Computed values

Task: estimate the r2SCAN result for amorphous La44Ti26Ca24W6 (remark: a learned potential made the glass; the alloy has partly unmixed; this method failed its lab check).
Answer: thermal conductivity κ at 100 K 1.49 W/(m·K), thermal conductivity κ at 150 K 2.15 W/(m·K), thermal conductivity κ at 200 K 2.81 W/(m·K), thermal conductivity κ at 250 K 3.47 W/(m·K), thermal conductivity κ at 400 K 5.47 W/(m·K) and thermal conductivity κ at 500 K 6.83 W/(m·K)

Task: estimate the r2SCAN result for amorphous Ta₀.₆₂Nb₀.₂₃Pd₀.₀₇B₀.₀₈ (remark: a learned potential made the glass; this method failed its lab check).
Answer: thermal conductivity κ at 100 K 2.06 W/(m·K), thermal conductivity κ at 150 K 2.94 W/(m·K), thermal conductivity κ at 200 K 3.79 W/(m·K), thermal conductivity κ at 250 K 4.65 W/(m·K), thermal conductivity κ at 400 K 7.26 W/(m·K) and thermal conductivity κ at 500 K 9.02 W/(m·K)